DFT results

When AlCsP$_{2}$Se$_{7}$ in C2, #5 is calculated with r²SCAN + spin-orbit coupling, the E$_{g}$ (r2SCAN+SOC) is 1.86 eV.
When InSbSe in Cm, #8 is calculated with r²SCAN + spin-orbit coupling, the E$_{g}$ (r2SCAN+SOC) is 0.77 eV.